Simulation summary

crystal & symmetry & method & conventional cell volume [Å³] & number of atoms in the cell \\
\hline
KLiO & Cmce & DFT (PBEsol) & 348.9 & 24 \\